Computed values

Compound, Space group, Theory, Remark, Highest phonon wavenumber at q = 0 (without LO–TO splitting) [1/cm]
MgPt₃Se₈, "R-3m, rhombohedral", BEEF-vdW, without LO-TO splitting, 243